{"compound": "Ca4BiSbN", "space_group": "I4mm", "method": "r2SCAN+rVV10", "conventional cell volume [Å³]": 366.7, "number of atoms in the cell": 14}
{"compound": "Sr2Mg2ZnAu3Ga4", "space_group": "Cm", "method": "GGA-PBEsol", "conventional cell volume [Å³]": 502.5, "number of atoms in the cell": 24}
{"compound": "Cu2ZnSe2", "space_group": "P-4m2", "method": "r²SCAN", "conventional cell volume [Å³]": 94.15, "number of formula units Z": 1}
{"compound": "AcTeCl", "space_group": "P4/nmm", "method": "r2SCAN+rVV10", "conventional cell volume (6 atoms) [Å³]": 185.0}